First-principles data

Hf2Pd2LiAg [Amm2, No. 38] | BEEF-vdW | cell volume V (12 atoms) 212.6 Å³
Co3MnO4 [I-42m, No. 121] | r²SCAN+U | unit cell volume 194.6 Å³ | number of atoms in the cell 16